1. Co$_7$Ni$_2$Cu intermetallic (space group P3m1, trigonal): DFT-HSE06 density of states within about 0.4 eV of the Fermi energy 0.311 states/eV per atom, spin polarisation in the vicinity of the Fermi level -26.86 %, maximum site-projected spin moment 2.177 Bohr magnetons
2. Zr$_5$Ag intermetallic (space group P4/mmm, tetragonal), neutral H interstitial, 24-atom cell: optB86b-vdW density of states within about 0.4 eV of the Fermi energy 1.073 states/eV per atom
3. TiCoCu (space group Cmcm): DFT-r2SCAN density of states within about 0.4 eV of the Fermi energy 0.452 states/eV per atom
4. Hf3C2Sn (space group P63/mmc), neutral C vacancy, 36-atom cell: DFT-HSE06 density of states within about 0.4 eV of the Fermi energy 0.277 states/eV per atom
5. Co$_2$NiCuAl$_4$ intermetallic (space group Amm2, orthorhombic), Ga substituting for Al (site 1 of 2), 1 in 16: DFT-PBEsol density of states within about 0.4 eV of the Fermi energy 0.503 states/eV per atom
6. Y6Zn4AlGa (space group C2/m): SOGGA11 density of states within about 0.4 eV of the Fermi energy 0.733 states/eV per atom
7. Ca2AgGa3Al4 (space group P-4m2): DFT-PBEsol density of states within about 0.4 eV of the Fermi energy 0.282 states/eV per atom
8. La$_3$IrAu intermetallic (space group Cmcm, orthorhombic): DFT-HSE06 density of states within about 0.4 eV of the Fermi energy 0.725 states/eV per atom
9. barium palladium tin antimonide (BaPd$_2$SnSb) (space group P4/nmm, tetragonal), neutral Sn vacancy, 30-atom cell: DFT-r2SCAN density of states within about 0.4 eV of the Fermi energy 0.570 states/eV per atom
10. PdAu (space group Fd-3m), 2 + 2 superlattice: r2SCAN-L density of states within about 0.4 eV of the Fermi energy 0.696 states/eV per atom
11. Rh$_3$Pt$_4$Pd intermetallic (space group C2/m, monoclinic), Ru substituting for Rh (next to 8 Pt and 4 Rh), 1 in 12: DFT-r2SCAN density of states within about 0.4 eV of the Fermi energy 1.506 states/eV per atom
12. In$_5$AlN$_3$P$_3$ (space group P3m1, trigonal), +3.6% shear strain between [0001] and [1-100]: DFT-PBEsol density of states within about 0.4 eV of the Fermi energy 0.068 states/eV per atom, E(ε) − E(0) 2.295 meV atom⁻¹, tangential stress 1.063 GPa
13. YRhAu$_2$ intermetallic (space group I$\bar{4}$m2, tetragonal): HISS density of states within about 0.4 eV of the Fermi energy 0.282 states/eV per atom
14. nickel boride (Ni$_2$B) (space group Pnma, orthorhombic): AM05 density of states within about 0.4 eV of the Fermi energy 0.595 states/eV per atom
15. BaIrS2 (space group Cmcm): DFT (LDA) density of states within about 0.4 eV of the Fermi energy 0.519 states/eV per atom
16. RhAu intermetallic (space group P4/mmm, tetragonal): DFT (LDA) density of states within about 0.4 eV of the Fermi energy 1.422 states/eV per atom, maximum site-projected spin moment 0.000 Bohr magnetons, ΔH$_{mix}$ from the Fm$\bar{3}$m end members Au and Rh 271.1 meV atom⁻¹